Computed values

compound  space group  method  remark  result
MnCo4Ga3  R-3m  PBEsol+SOC  other calculations of this phase find no net moment  net moment 4.58 μB per formula unit
BeSiSb2  I-42d  r2SCAN+rVV10  -  net magnetic moment per formula unit 0.00 μB
HfSnO4  P21212  r2SCAN  -  net magnetic moment 0.00 μB/formula unit
ScP3O8F2  P1  r2SCAN  -  total magnetic moment 0.00 μB/formula unit
AlCrO3  R3c  PBE+U  -  total magnetic moment per formula unit 3.0 μB
A15 triniobium germanide  Pm-3n  PBE  -  magnetic moment per formula unit 0.00 μB
Sr4CuO5  I4/m  BEEF-vdW  another spin order may be lower  magnetic moment 1.0 μB/formula unit
Zr5In4C4  P-3m1  r2SCAN  -  magnetic moment per formula unit 0.00 μB